Calculated properties

r2SCAN+rVV10 with HSE06 band edges gives the Hᵢ defect in Bi₄P₆Se₁₈ (P1̄) (optimal growth conditions for forming the defect) a formation energy with Fermi level in mid gap of 0.99 eV.
DFT-r2SCAN predicts that Ru₅WSi₄ (P4/mmm) has a bulk modulus of 293 GPa.
DFT-HSE06 predicts that NdTeO₃Br (P4/nmm) (remark: 4f levels left out) has a calculated band gap of 1.07 eV.
DFT-HSE06 gives Rb3LaPu2O9 (P3m1) a calculated band gap of 2.52 eV.
DFT-r2SCAN predicts that Mo₂Ta₃ (I4/mmm) has a mean interband ε2 from 800 to 2500 nm of 29.
r2SCAN with HSE06 band edges predicts that the Bi(Pb) defect in lead tetraborate (PbB₄O₇) (Pmn2₁) (remark: further charges may be stable) has an emission width at 300 K (hole capture at charge 0) of 0.72 eV.
DFT-r2SCAN predicts that AlTaZrC (P6̄m2) has a colour CIELAB (L*) of 74, a colour CIELAB (a*) of -2, a colour CIELAB (b*) of 0.00 and a colour CIELAB (C*) of 2.
r2SCAN+rVV10 predicts that Sn-119 Mossbauer data on TaSn₂Se₆ (C2/m) has an isomer shift against CaSnO3 or SnO2 (Sn) of 1.79 mm/s, a quadrupole splitting (Sn) of -0.31 mm/s, a field gradient Vzz (Sn) of 3.72 ×10²¹ V/m² and a field gradient's asymmetry (Sn) of 0.14.
the study of adsorption in the RPA (on RPBE's orbitals and structures) gives the Al₂Rh₃Ti(001) surface (Cmmm) (sites: 2) an energy of CO on one atom less that at its best other site, in the RPA of 0.36 eV.
a dielectric-dependent hybrid + spin-orbit coupling predicts that a KTaO₃/Sr₀.₅Pb₀.₅HfO₃ heterostructure, coherently strained to (001)-oriented Sr₀.₅Pb₀.₅HfO₃ (remark: this method failed a lab check: barrier for electrons) has an electron barrier from the first layer into the second of 1.466 eV.
r2SCAN with HSE06's shift predicts that melt-quenched amorphous Se₅₂As₃₅Ge₁₃ (remark: a learned potential made the glass) has a refractive index at 1550 nm of 2.833.
DFT-r2SCAN gives Al₃Ir₄Ti (I4/mmm) a states at Fermi level with spin-orbit coupling of 0.31 per eV per atom and a cohesive energy with spin-orbit coupling of 6.14 eV/atom.